| crystal | symmetry | functional | L* value | CIE 1976 a* coordinate | b* coordinate in CIELAB colour space | CIE 1976 a,b chroma |
|---|---|---|---|---|---|---|
| AuSnSe2 | R-3m | r²SCAN+rVV10 | 60 | 2 | 0.00 | 2 |
| Fe8As | I4/mmm | DFT (r2SCAN) | 80 | 1 | 4 | 4 |
| Ca₂Pt₄Ge₃Bi | P4̄m2, No. 115 | DFT (r2SCAN) | 79 | -1 | 17 | 17 |
| In₂Zn₂Mg₃ | C2/m, No. 12 | DFT (r2SCAN) | 91 | -1 | -2 | 3 |
| Pt₄La₂As₃P | P4̄m2, No. 115 | DFT (r2SCAN) | 72 | 0.00 | 0.00 | 0.00 |
| Zn₇PtCa₂ | P4̄m2, No. 115 | DFT (r2SCAN) | 91 | -1 | 9 | 9 |
| Sn₄Pt₃NiLa₂ | P4̄m2, No. 115 | DFT (r2SCAN) | 76 | -2 | 12 | 12 |
| Rh₄HfSc₃ | R3̄m, No. 166 | DFT (r2SCAN) | 70 | 9 | 11 | 15 |
| ZnFe₂V | Fm3̄m, No. 225 | DFT (r2SCAN) | 80 | -4 | 2 | 4 |
| Au₃Pd₃Te₈ | R3̄m, No. 166 | r²SCAN+rVV10 | 78 | -3 | -3 | 5 |
| Zn₉AgNi₂ | P4/mmm, No. 123 | DFT (r2SCAN) | 82 | 4 | -3 | 5 |
| SnGa₃Pt₂Ca₂ | Cm, No. 8 | DFT (r2SCAN) | 76 | 1 | 1 | 1 |